Calculated properties

| crystal | symmetry | method | result |
|---|---|---|---|
| Ca2Lu3Zn2N5 | I4/mmm | r²SCAN | ratio of the second-greatest to the greatest of the three principal plasma energies 1; share of sunlight that a flat surface absorbs 65 %; transmittance of daylight through a film 10 nm thick 64 %; plasmonic quality −ε1/ε2 at 633 nm 0.00; reflectance at 633 nm 18 %; contrast of the reflectance between polarisations at 633 nm 2 points |
| P212121 ZnO2H2(010) on P63/mmc WSe2(0001) | - | r2SCAN+rVV10 with HSE06 band edges | valence offset (film less substrate) -2.30 eV; conduction offset (film less substrate) 1.20 eV |